| formula | symmetry | system | functional | remark | result |
|---|---|---|---|---|---|
| cubic CoNi3Se4 | P-43m | -1.5% biaxial strain in (110), no Poisson relaxation | HSE06 hybrid DFT | doubtful | calculated band gap 0.00 eV |
| hexagonal Zr5NiSb3 | P6_3/mcm | - | r2SCAN meta-GGA | - | plasma frequency 3.09 eV; rms Fermi velocity 3.23 ×10⁵ m/s; resistivity times mean free path 18.6 ×10⁻¹⁶ Ω m²; lowest plasma frequency 2.21 eV; highest plasma frequency 4.34 eV; resistivity times mean free path along best axis 9.99 ×10⁻¹⁶ Ω m² |
| CuAu-type In0.5Ga0.5As | - | - | hybrid HSE06, quasi-harmonic to first order | - | mean linear thermal expansion at 300 K by HSE06 6.0 10⁻⁶/K; mean linear thermal expansion from 300 to 1000 K by HSE06 6.4 10⁻⁶/K; mean Grüneisen parameter at 300 K by HSE06 0.75; thermal pressure coefficient at 300 K by HSE06 1.13 MPa/K |
| rhombohedral LiSr3SbO6 | R-3c | - | r2SCAN meta-GGA | - | bulk modulus 99 GPa |
| La3Ga2 | I4/mmm | -1.5% biaxial strain in the (001) plane | WC | - | calculated band gap 0.00 eV |
| Ga4AsP3 | P-43m | - | r2SCAN meta-GGA | - | isochoric specific heat at 298 K 0.395 J/(g K) |
| Sr2Cu3In | Fmmm | - | r2SCAN meta-GGA | - | states at the Fermi level per eV per atom of its element (Sr 4d) 0.53; states at the Fermi level per eV per atom of its element (Cu 3d) 0.094; states at the Fermi level per eV per atom of its element (In 5s) 0.052; states at the Fermi level per eV per atom of its element (In 5p) 1.31 |
| tetragonal SrPtAuIn2 | P4/nmm | - | r2SCAN meta-GGA | - | permittivity at 633 nm (ε1) -12; permittivity at 633 nm (ε2) 16 |
| orthorhombic In4BSb5 | Imm2 | under biaxial strain of +0.5% in the (001) plane | DFT-LDA | - | density of states within about 0.2 eV of the Fermi level 0.050 states/eV per atom |
| rhombohedral La3GdHf4O14 | R-3m | - | r2SCAN meta-GGA | - | effective density of valence states at 300 K 1.3e+20 per cm³; distance to the next valence band of its spin 0.00 eV; distance to the valence top of the other spin 0.01 eV |
| Y2Fe5C4 | Fmmm | - | HSE06 hybrid DFT | - | calculated band gap 0.00 eV |
| langasite-type Ba3Fe3TaSi2O14 | - | - | r²SCAN+U and HSE06 | - | electronic permittivity 3.53; ionic permittivity 9.93; refractive index 1.88; birefringence 0.074; reflectance below the gap 0.093; electronic polarisability 36.5 Å³ per formula unit |
| aluminate sodalite Cd4Al6O12Te | - | - | r2SCAN meta-GGA | without LO-TO splitting | top optical phonon 874 cm-1 |
| orthorhombic La7Co2In3 | Cmmm | - | r2SCAN meta-GGA | - | density 6.64 g/cm³ |
| monoclinic Na3Sr2TcO6 | C2/m | - | r2SCAN meta-GGA | - | nearest neighbours (Tc–O) 1.97 Å; nearest neighbours (Na–O) 2.32 Å; nearest neighbours (Sr–O) 2.47 Å |
| cubic Be3CrN4 | P-43m | - | r2SCAN meta-GGA | - | Fröhlich coupling α of the electrons 1.54; binding of the electrons' large polaron 172.2 meV; Fröhlich coupling α of the holes 1.16; binding of the holes' large polaron 129.5 meV; mass of the holes' large polaron 1.752 mₑ |
| monoclinic AuHg5 | P2_1/m | - | r2SCAN meta-GGA | - | calculated band gap 0.00 eV |
| tetragonal Sn(110)/trigonal Te(10-10) interface | - | - | r²SCAN+rVV10 | this method failed a lab check: work of separation | work of separation 0.676 J/m² |
| trigonal Sr2CuZnO2Se2 | P3m1 | - | r2SCAN meta-GGA | - | mean phonon frequency (Sr) 129 cm-1; mean phonon frequency (Cu) 138 cm-1; mean phonon frequency (Zn) 155 cm-1; mean phonon frequency (O) 369 cm-1; mean phonon frequency (Se) 136 cm-1 |
| TaNi4Pb | F-43m | - | r2SCAN meta-GGA | - | shear modulus 62 GPa; Young's modulus 168 GPa |
| Al0.9375Ga0.0625N/Al0.3125Ga0.6875N on AlN(0001) | - | - | HSE06 with spin–orbit coupling | - | electron barrier from the first layer into the second -0.909 eV; calculated first layer's gap 5.474 eV; calculated second layer's gap 3.965 eV |
| tetragonal Sr2NiMoO6 | I4/m | (101) face, terminated by half a layer of Ni, with O beneath | r²SCAN+U | - | filled surface states above valence top 0.13 eV; empty surface states below conduction bottom 0.42 eV; tensile surface stress averaged over directions -1.5 N/m |
| orthorhombic MgB2C2 | Pnnm | - | r2SCAN meta-GGA | - | lattice thermal conductivity along a at 300 K by the Boltzmann equation in r2SCAN 52.48 W/(m K); lattice thermal conductivity along b at 300 K by the Boltzmann equation in r2SCAN 12.34 W/(m K); lattice thermal conductivity along c at 300 K by the Boltzmann equation in r2SCAN 82.01 W/(m K); free path beyond which half of the heat is carried at 300 K by the Boltzmann equation in r2SCAN 21.6 nm; mean lattice thermal conductivity with one isotope of each element at 300 K by the Boltzmann equation in r2SCAN 56.29 W/(m K); share of the heat-carrying phonons' scattering that is by four-phonon collisions at 300 K by the Boltzmann equation in r2SCAN 4.3 % |
| orthorhombic HfPd2Ga2 | Pmmn | - | r2SCAN meta-GGA | - | permittivity at 633 nm (ε1) 0.14; permittivity at 633 nm (ε2) 18 |
| Hf5Te6Se2 | C2/m | - | r2SCAN meta-GGA | - | volume 28.0 Å³/atom |
| tetragonal La3AgIn2 | P4/mmm | - | r2SCAN meta-GGA | - | mean Bader basin volume (La) 26.0 Å³; mean Bader basin volume (Ag) 30.2 Å³; mean Bader basin volume (In) 35.4 Å³ |
| orthorhombic YbCl2 | Pbca | at 300 kelvin | r2SCAN meta-GGA | - | frequency below which heat is carried in 100 nm grains (50%) 37 cm-1; frequency below which heat is carried in 100 nm grains (90%) 101 cm-1 |
| orthorhombic Co4Al2InGe | Pmmm | - | r²SCAN+rVV10 | doubtful: it includes the strain energy of another functional's geometry | energy of mixing from Co4Al3Ge and Co4In3Ge in the Pmmm structure 39.56 meV/atom |
| CsCl-type LuZn | - | - | mBEEF | - | density of states within about 0.2 eV of the Fermi level 0.732 states/eV per atom; mean Fermi velocity 4.750 10⁵ m/s |
| C10H16CdN6NiO2 | C2/c | - | r²SCAN+rVV10 | - | mean phonon frequency (Cd) 109 cm-1; mean phonon frequency (Ni) 267 cm-1; mean phonon frequency (C) 779 cm-1; mean phonon frequency (O) 541 cm-1; mean phonon frequency (N) 560 cm-1; mean phonon frequency (H) 1712 cm-1 |
| trigonal ordered Ge0.5Si0.5O2 | P3_121 | - | DD-r²SCANH with spin-orbit coupling | - | calculated band gap 8.97 eV |
| monoclinic FeRuP4 | P2/m | - | HSE06 with spin–orbit coupling | - | undoped conductivity over relaxation time (600 K) 0.00018 ×10¹⁸ per Ω m s; undoped conductivity over relaxation time (900 K) 0.012 ×10¹⁸ per Ω m s |